DFT results

compound	space group	system	method	remark	result
BaFe2Se4	No. 97	-	r2SCAN	-	total magnetic moment per atom 0.00 Bohr magnetons per atom
NaLiGeTeO6	No. 146	keeping the NaLiTiTeO6 lattice	r2SCAN	-	strong optical absorption onset E_onset at 10 μm⁻¹ 4.412 eV; spectral reflectance at 589 nm 9.161 %; index of refraction n for 589 nm light 1.868; extinction coefficient κ (λ = 589 nm) 0.000; index of refraction n for 193 nm light 1.815; extinction coefficient κ (λ = 193 nm) 0.131
SrAg4Sb2	No. 166	hole-type charge carriers	HSE06 with spin–orbit coupling	-	Seebeck coefficient at 600 K and a carrier concentration of 1e+18 cm⁻³ -27 uV/K; Seebeck coefficient at 600 K and a carrier concentration of 1e+19 cm⁻³ -27 uV/K; Seebeck coefficient at 600 K and a carrier concentration of 1e+20 cm⁻³ -24 uV/K; Seebeck coefficient at 600 K and a carrier concentration of 1e+21 cm⁻³ 17 uV/K
CoNi2Pt	No. 25	-	r2SCAN	-	main component Vzz of the EFG tensor at Co -4.18 ×10²¹ V/m²; absolute value of eQV_zz/h at the cobalt nucleus 42.4 MHz; highest-frequency Co NQR line 9.07 MHz
BaAu2GaGe	No. 129	-	r2SCAN	-	plasma frequency 4.56 eV; root-mean-square Fermi velocity 6.34 ×10⁵ m/s; ρλ 16.0 ×10⁻¹⁶ Ω m²; lowest plasma frequency ωp 3.89 eV; largest principal value of ωp 4.86 eV; ρλ product along the best axis 13.5 ×10⁻¹⁶ Ω m²
CuBe2CrO4	No. 164	temperature: 300	r²SCAN+U	without scattering by spins	phonon thermal conductivity κph in the direction where it is highest, from the Boltzmann equation with r2SCAN+U at 300 K 90.64 W/m-K; directionally averaged isotopically pure lattice thermal conductivity κ_lat at 300 K from the Boltzmann transport equation with r²SCAN+U 82.60 W/m-K; BTE-calculated LTC along the a axis at 300 K using r2SCAN+U 90.64 W/m-K; b-axis lattice thermal conductivity κl at T = 300 K from Boltzmann transport theory at the r²SCAN+U level 90.64 W/m-K; c-axis lattice thermal conductivity at 300 K from the Boltzmann transport equation with r2SCAN+U 54.93 W/m-K
monoclinic MgB12C2	-	-	r2SCAN	-	mean Mg Bader volume 5.1 Å³; mean B Bader volume 6.5 Å³; mean C Bader volume 13.5 Å³
TiTa2AlC2	P63/mmc	-	r2SCAN	-	bulk modulus 216 GPa
CuMn2Br5	No. 8	-	r²SCAN+U+rVV10	-	hole effective mass at 7° from the c axis 2.0 mₑ; m*h,b 3.5 mₑ; hole eff. mass (7° from bc-plane normal) 17 mₑ
MgAu2ZnAl	No. 156	-	r2SCAN	-	DOS at EF 0.22 per eV per atom
YAgW2O8	P2/c	at 300 K	r2SCAN	-	phonon frequency at which cumulative κ_lat reaches 50% of the total 85 1/cm; phonon frequency at which cumulative κ_lat reaches 90% of the total 674 1/cm
CaMgNiGe2	No. 119	-	r2SCAN	-	DOS at EF 0.38 per eV per atom
LuNbO3	No. 4	-	r²SCAN+rVV10	-	total magnetic moment per atom 0.00 Bohr magnetons per atom
NaCdVO4	No. 63	T/K = 300	r2SCAN	-	κL along a in a single 100 nm grain 2.0 W/m-K; lattice thermal conductivity along the b axis within a single 100 nm grain 1.6 W/m-K; lattice thermal conductivity κL of an individual 100 nm crystallite along the c axis 2.5 W/m-K
NbRuAl	No. 187	-	RPA@r²SCAN	-	enthalpy of formation -0.28 eV atom⁻¹
Tl3AgMn2Cl9	No. 164	-	HSE06	-	computed band gap in one spin channel 5.11 eV